First-principles data

Formula; Space group; Functional; Result
Zr5NbN6; P-6m2; r2SCAN; "cell volume V (Z = 1) 141.6 Å³; volume per atom 11.80 Å³"
cubic SrZrO3; Pm-3m; PBEsol; "cell volume V 70.46 Å³; number of formula units Z 1; volume per atom 14.09 Å³"